Calculated properties

* monoclinic Y$_{4}$TeS$_{5}$ (C2): r2SCAN+rVV10 net moment 0.00 μB/formula unit